| crystal | space group | method | result |
|---|---|---|---|
| orthorhombic Y₃SeO₇ | C222₁ | r2SCAN meta-GGA | interband contribution to ε_2 at 3 eV 0.97; interband contribution to ε_2 at 5 eV 1.5 |
| orthorhombic AlGa₅Sb₆ | Pmm2 | r2SCAN meta-GGA | volume 28.9 Å³/atom |